Computed values

## Ga₂Ru₂Ge [P-3m1, No. 164]
PBEsol+DMFT results
electronic specific-heat coefficient γ: 6.740 mJ/(mol K²)

## Co₂MnCrZr₂ [Cmcm, No. 63], (100) plane strained biaxially by +3%, remaining dimensions unchanged
PBEsol+DMFT results
electronic specific-heat coefficient γ: 54.984 mJ/(mol K²)

## Ni3Si [Pm-3m]
PBEsol+DMFT results
electronic specific-heat coefficient γ: 7.100 mJ/(mol K²)

## CoCaLiH₆, thin film exposing the (110) face, approx. thickness 9 Å, Cl instead of the outermost H
PBEsol+DMFT results
electronic specific-heat coefficient γ: 5.967 mJ/(mol K²)